monoclinic Ca3Ta2O8 in C2/c, #15 by r²SCAN => direction-averaged coefficient of linear thermal expansion (CLTE) at 300 K 8.0 ×10⁻⁶ K⁻¹, αL (full QHA, 300 K) 7.0 ×10⁻⁶ K⁻¹, average Gruneisen parameter at 300 K 1.12, thermal pressure coefficient at 300 K 2.5 MPa/K, relative volume increase due to zero-point motion 0.69 % of volume, 300 K volume 14.19 Å^3/atom